Q: What does r²SCAN give for monoclinic Sc6Se2TeS3 (space group C2)?
A: The cell volume per atom is 20.0 Å3/atom.

Task: estimate the r2SCAN+U result for monoclinic KCoSnO4 (space group P2/m).
Answer: cell volume per atom 14.1 Å3/atom

Q: What does SevenNet-0 (machine-learned potential) give for SrGeF6 (space group Fm-3m)?
A: The cell volume per atom is 19.1 Å3/atom.

Task: estimate the PET-OMAD-S+D3(BJ) (machine-learned potential) result for SnSc6Te10 (space group R-3m).
Answer: cell volume per atom 27.0 Å3/atom

Task: estimate the PET-OMAD-S (machine-learned potential) result for monoclinic Cs2CAs2 (space group C2/m).
Answer: cell volume per atom 38.4 Å3/atom

Task: estimate the r²SCAN result for monoclinic ZnSnAsSb (space group Cc).
Answer: cell volume per atom 28.3 Å3/atom

Task: estimate the r²SCAN result for orthorhombic LaNi8P5 (space group Pmmn).
Answer: cell volume per atom 12.6 Å3/atom

Q: What does AM05 give for cubic ScPd2Cd (space group Fm-3m)?
A: The cell volume per atom is 16.8 Å3/atom.